{"compound": "palladium(II) oxide chloride", "space_group": "I41/amd", "method": "r2SCAN", "closest Pd–O contact distance [Å]": 2.01, "closest Pd–Cl contact distance [Å]": 2.34}